AlTi8C4 (I4/m) was studied in DFT (r2SCAN), where its Ti 3d PDOS per atom integrated over occupied states equals 2.8, its Ti 3d-band center vs. E_F (occupied states) equals -2.05 eV, its Al 3p PDOS per atom integrated over occupied states equals 2.7, its Al 3p-band center vs. E_F (occupied states) equals -2.15 eV, its C 2p PDOS per atom integrated over occupied states equals 3.4 and its C 2p-band center vs. E_F (occupied states) equals -3.48 eV.
Within DFT (r2SCAN), Ir2Co (Immm) is found to have a Co 3d PDOS per atom integrated over occupied states of 7.7, a Co 3d-band center vs. E_F (occupied states) of -2.49 eV, an Ir 5d PDOS per atom integrated over occupied states of 7.9 and an Ir 5d-band center vs. E_F (occupied states) of -3.96 eV.
EuSrI2F2 (P4mm) was studied in r2SCAN+rVV10, where its Eu 5d PDOS per atom integrated over occupied states equals 0.8, its occupied Eu 5d band centre relative to the VBM equals -5.72 eV, its Eu 4f PDOS per atom integrated over occupied states equals 7.0, its occupied Eu 4f band centre relative to the VBM equals -0.10 eV, its I 5p PDOS per atom integrated over occupied states equals 5.5 and its occupied I 5p band centre relative to the VBM equals -4.13 eV.
K3Cu2Br2Cl5 (I4/mmm) was studied in r2SCAN+U+rVV10, where its Cl 3p PDOS per atom integrated over occupied states equals 5.6 and its Cl 3p-band center vs. E_F (occupied states) equals -2.43 eV.